Simulation summary

Q: What does r²SCAN give for ordered Ba0.5Sr0.5In0.5Ga0.5 [Amm2, No. 38]?
A: The stiffness matrix element C11 is 54.0 GPa, the stiffness matrix element C12 is 20.1 GPa, the stiffness matrix element C13 is 20.4 GPa, the stiffness matrix element C22 is 29.3 GPa, the stiffness matrix element C23 is 18.7 GPa and the stiffness matrix element C33 is 35.8 GPa.

Task: estimate the r2SCAN and HSE06 result for BaLaCuO4 [I4mm].
Answer: stiffness matrix element C11 241 GPa, stiffness matrix element C12 72.5 GPa, stiffness matrix element C13 91.9 GPa, stiffness matrix element C33 156 GPa, stiffness matrix element C44 64.7 GPa and stiffness matrix element C66 70.6 GPa

Q: What does HSE give for the complex formed by a substitutional P impurity and a substitutional Si impurity in Ge-I?
A: The pair binding energy (> 0 is attractive) for EF at the VBM is 0.01 eV, the pair binding energy (> 0 is attractive) for EF at midgap is 0.01 eV, the pair binding energy (> 0 is attractive) for EF at the CBM is 0.01 eV and the pair binding energy (> 0 is attractive) for neutral defects is 0.01 eV.

Q: What does rVV10 give for C4H10Se [P21, No. 4] (at 2 GPa)?
A: The lowest Γ-point phonon frequency excluding acoustic modes (imaginary reported as negative) is 44.81 cm-1.

Q: What does r2SCAN+rVV10 give for Cs4HfS4 (cesium hafnium sulfide) [I-42m, No. 121]?
A: The Hf NQCC (absolute value) is 126 MHz, the highest Hf NQR frequency is 27.1 MHz, the Vzz(S) is -0.22 ×10²¹ V/m², the asymmetry parameter of the electric field gradient at S is 0.37, the S NQCC (absolute value) is 0.372 MHz and the highest S NQR frequency is 0.190 MHz.

Task: estimate the r²SCAN result for La3BiO3 (lanthanum bismuth oxide) [C2/m, No. 12] (elements: metals).
Answer: lowest E_f (antisite pair) 5.78 eV

Task: estimate the r²SCAN result for amorphous zirconium-titanium-aluminum alloy (63 at.% Zr, 27 at.% Ti and 10 at.% Al) (remark: a learned potential made the glass).
Answer: dens. 5.789 g/cc and formation energy per atom 0.027 eV atom⁻¹

Task: estimate the r2SCAN+rVV10 result for NaSCN·2H2O [C2/c, No. 15].
Answer: me* (DOS) 0.65 m₀, electron effective density of states (Nc) at 300 K 1.3e+19 per cm³, E_CB2 − E_CB1 0.33 eV, effective hole mass 4.5 m₀, mh* (DOS) 6.6 m₀ and effective density of states for holes at T = 300 K 4.3e+20 per cm³

Task: estimate the r²SCAN result for Fe4Ni15Sb (iron nickel antimonide) [P4/mmm, No. 123].
Answer: cell volume per atom 11 A^3/atom

Q: What does r2SCAN+rVV10 give for MgZnTe2 [P3m1]?
A: The me* (DOS) is 0.15 m₀, the electron effective density of states (Nc) at 300 K is 1.5e+18 per cm³, the E_CB2 − E_CB1 is 1.53 eV, the effective hole mass is 0.97 m₀, the mh* (DOS) is 1.6 m₀ and the effective density of states for holes at T = 300 K is 5.2e+19 per cm³.

Task: estimate the r²SCAN result for TiSn9O20 (titanium tin oxide) [Cmmm, No. 65] (temperature: 300).
Answer: maximum directional lattice thermal conductivity at 300 K from the Boltzmann transport equation with r2SCAN 29.60 W/mK, average lattice thermal conductivity κL at 300 K without isotope scattering (Boltzmann transport equation, r2SCAN) 26.10 W/mK, four-phonon scattering rate of heat-carrying phonons normalized to their total rate at 300 K (Boltzmann equation, r2SCAN functional) 3.9 %, κ-weighted median phonon MFP (r2SCAN, BTE, 300 K) 76.9 nm, κph,a (300 K, r2SCAN BTE) 21.62 W/mK and b-axis lattice thermal conductivity at 300 K from the Boltzmann transport equation with r2SCAN 24.30 W/mK

Q: What does r²SCAN give for a (100) slab of CrLaAsO [P4/nmm, No. 129] (CrLaAsO termination above CrLaAsO)?
A: The outward displacement of the outermost La atoms relative to the slab centre is -0.17 Å, the outward displacement of the outermost Cr atoms relative to the slab centre is -0.38 Å, the outward displacement of the outermost As atoms relative to the slab centre is -0.14 Å and the outward displacement of the outermost O atoms relative to the slab centre is 0.01 Å.

Q: What does HSEsol give for Sr2Au3Ge (strontium gold germanide) [R-3m, No. 166]?
A: The electronic DOS in a window of about ±0.2 eV centered on the Fermi energy is 0.345 states/eV per atom, the Voigt–Reuss–Hill shear modulus is 25.79 GPa, the polycrystalline Young's modulus (Hill) is 69.35 GPa, the elastic modulus C11 is 114.7 GPa, the elastic modulus C12 is 54.74 GPa and the elastic modulus C13 is 56.58 GPa.

Task: estimate the RPBE result for a (105) slab of Zr7Pd3 intermetallic [P4/mmm, No. 123] (slab: large).
Answer: DFT-RPBE CO adsorption energy -2.724 eV

Q: What does r2SCAN+rVV10 give for RbCeTiS4 (rubidium cerium titanium sulfide) [P21/m, No. 11]?
A: The cell volume per atom is 28 A^3/atom.

Q: What does GGA-PBEsol give for Pb6Se5Te [P-3m1, No. 164] (remark: doubtful: the gap is so narrow that the bands may be inverted)?
A: The me* is 0.11 m₀.

Q: What does r2SCAN+rVV10 give for Bi2Sr3Te2S4 [R-3m, No. 166]?
A: The me* is 0.26 m₀.

Task: estimate the r2SCAN+U result for CaVO3 (calcium vanadium oxide) [C2/c, No. 15].
Answer: formation energy -2.9 eV atom⁻¹

Q: What does r2SCAN+rVV10 give for Ag6TaVS8 (silver tantalum vanadium sulfide) [P-4m2, No. 115]?
A: The stiffness matrix element C11 is 39.1 GPa, the stiffness matrix element C12 is 28.0 GPa, the stiffness matrix element C13 is 12.3 GPa, the stiffness matrix element C33 is 54.7 GPa, the stiffness matrix element C44 is 5.5 GPa and the stiffness matrix element C66 is 21.1 GPa.

Task: estimate the r²SCAN result for Ru-1212 (RuCu2EuSr2O8) [P4/mmm, No. 123].
Answer: shear modulus of elasticity 73.3 GPa, Young's modulus E 189 GPa, Poisson ratio (ν) 0.29, crystallographic density Dx 6.64 g/cc, B 141 GPa and Ranganathan–Ostoja-Starzewski anisotropy index 0.62

Task: estimate the r²SCAN result for Zr9Ta7N24 [R3].
Answer: shear modulus of elasticity 111 GPa and Young's modulus E 291 GPa

Task: estimate the r2SCAN+rVV10 result for Zn2P2Se6 [C2/m, No. 12].
Answer: me* 0.21 m₀

Task: estimate the r²SCAN result for NbTlB2O6 [Pna21, No. 33].
Answer: 2p orbital population per B atom (occupied states) 1.0, centre of gravity of the occupied B 2p states with respect to the top of the valence band -4.55 eV, 2p orbital population per O atom (occupied states) 4.9 and centre of gravity of the occupied O 2p states with respect to the top of the valence band -2.61 eV

Task: estimate the r²SCAN result for Dy3Mn3Ga2Si (dysprosium manganese gallium silicide) [P-62m, No. 189].
Answer: ρλ along the worst axis 117 ×10⁻¹⁶ Ω m²

Task: estimate the HSE result for Mg substituting for Al in CuAu-ordered In0.5Al0.5As [P-4m2, No. 115].
Answer: acceptor ionization energy (0/-1) 0.04 eV and (0/-1) thermodynamic transition level below the conduction band edge 1.49 eV

Task: estimate the r²SCAN result for Zn2(HPO3)2·5H2O [P-1, No. 2].
Answer: stiffness matrix element C11 45.1 GPa, stiffness matrix element C12 15.3 GPa, stiffness matrix element C13 15.3 GPa, stiffness matrix element C22 41.6 GPa, stiffness matrix element C23 20.9 GPa and stiffness matrix element C33 65.3 GPa

Q: What does GGA-PBEsol give for BiRbSTe [R3m, No. 160] (remark: doubtful)?
A: The hole effective mass (harmonic mean over directions) is 0.846 m₀.

Q: What does r²SCAN give for a (01-12) slab of Ca2MnAl3 intermetallic [R-3m, No. 166]?
A: The γ_surf is 1.1 J m⁻².

Task: estimate the HSE06 + spin-orbit coupling result for electrons in Y2Se3 [Fddd].
Answer: Seebeck coefficient (1e+18 cm⁻³ doping, 300 K) -486 μV/K, Seebeck coefficient (1e+19 cm⁻³ doping, 300 K) -292 μV/K, Seebeck coefficient (1e+20 cm⁻³ doping, 300 K) -124 μV/K and Seebeck coefficient (1e+21 cm⁻³ doping, 300 K) -28 μV/K

Task: estimate the r²SCAN result for ZnSiN2 [R3m, No. 160] (at 10 GPa).
Answer: dilatation ΔV/V -4.645 %

Q: What does r2SCAN with HSE06 band edges give for V on Cu's site in Cu3VTe3S [R3m]?
A: The number of unpaired spins in charge state +1 is 3.

Task: estimate the r2SCAN+rVV10 result for F-43m BAs(110)/R-3c Al2O3(01-12).
Answer: W_sep 1.12 J m⁻², minimum interfacial distance 1.50 Å and interface dipole barrier 1.91 eV